Simulation summary

| Formula | Symmetry | Case | Theory | Remark | Result |
|---|---|---|---|---|---|
| BaSc2S4 | No. 62 | holes | r²SCAN with spin–orbit coupling | - | maximum power factor divided by relaxation time at 300 K with a Seebeck coefficient magnitude of at least 100 μV/K 5.2 ×10¹⁰ W/(m K² s) |
| Sr3Mg2Zn9 | No. 71 | - | DFT-r2SCAN | - | nearest-neighbour spacing d(Zn–Zn) 2.67 Å; minimum Mg–Zn interatomic distance 2.80 Å; minimum Sr–Zn interatomic distance 3.18 Å |
| Sr2CdSnCl8 | No. 10 | - | r²SCAN+rVV10 | - | hole mass 2° off [101] 0.99 m₀; effective mass of holes in the b direction 1.2 m₀; hole mass 4° off [10−1] 6.0 m₀ |
| Mn2(BO3)F | Pnma | - | r²SCAN+U | - | 44 component of the elastic stiffness tensor in Voigt notation 24.1 GPa; 55 component of the elastic stiffness tensor in Voigt notation 55.9 GPa; 66 component of the elastic stiffness tensor in Voigt notation 30.1 GPa |
| ZnCrO(AsO4) | No. 62 | - | r²SCAN+U | - | 44 component of the elastic stiffness tensor in Voigt notation 67.8 GPa; 55 component of the elastic stiffness tensor in Voigt notation 54.7 GPa; 66 component of the elastic stiffness tensor in Voigt notation 46.5 GPa |
| Co2PdGeSi2 | No. 123 | - | PET-OMat-S (machine-learned potential) | - | volume per atom 12.7 A^3/atom |
| Y2MoO6 | No. 142 | - | DFT-r2SCAN | - | formation energy -3.19 eV atom⁻¹ |
| Ba2AuGe | No. 11 | - | DFT-r2SCAN | - | optical dielectric constant (real part, 633 nm) 2.3; imaginary part of the dielectric function at 633 nm 11 |
| α-lithium amidoborane (LiBNH5) | - | electron carriers | r²SCAN with spin–orbit coupling | - | 300 K Seebeck coefficient when doped to 1e+18 carriers per cubic centimeter -426 μV K⁻¹; 300 K Seebeck coefficient when doped to 1e+19 carriers per cubic centimeter -234 μV K⁻¹; 300 K Seebeck coefficient when doped to 1e+20 carriers per cubic centimeter -83 μV K⁻¹ |
| CaRhF5 | C2/c | - | DFT-r2SCAN | - | electric field gradient V_zz at Ca -2.30 ×10²¹ V/m²; EFG asymmetry parameter η at the Ca site 0.35; magnitude of C_Q(Ca) 2.27 MHz; Ca NQR frequency ν_NQR (highest line) 0.481 MHz; electric field gradient V_zz at Rh -10.2 ×10²¹ V/m²; EFG asymmetry parameter η at the Rh site 0.80 |
| Ba5In2Sn5 | No. 12 | - | DFT-r2SCAN | - | barium 5p occupation number per atom 6.0; DOS-weighted average of E − E_F over occupied Ba 5p states -14.02 eV; indium 5s occupation number per atom 1.3; DOS-weighted average of E − E_F over occupied In 5s states -5.56 eV; indium 5p occupation number per atom 2.2; DOS-weighted average of E − E_F over occupied In 5p states -2.86 eV |
| SnSi7N10 | P21/m | - | DFT-HSE06 | - | calculated minimum direct band gap 2.17 eV |
| Sc2SbSe | P-6m2 | - | DFT-PBEsol | - | volume per atom 22.5 A^3/atom |
| HfTe3 | P21/m | - | optB86b-vdW | - | magnetic moment 0.00 μ_B/atom |
| InGaZnO4 | P2/m | Si on Ga's site next to a vacancy of In, an ordered alloy | DFT-HSE06 | Si_Ga–v_In(+2) can rearrange into a lower defect; the host may rearrange around Si_Ga–v_In(+2); a lower state of Si_Ga–v_In(+2) may be missing; Si_Ga–v_In can rearrange into a lower defect; the host may rearrange around v_In(0) | E_b for Fermi energy at the valence band edge (> 0 is attractive) 0.82 eV |
| MgV2O5 | Cmcm | - | DFT-HSE06 | - | calculated minimum direct band gap 3.86 eV |